| Formula | Space group | Functional | V/N [Å³/atom] |
|---|---|---|---|
| BiGaO3 | Amm2 | r2SCAN | 13.8 |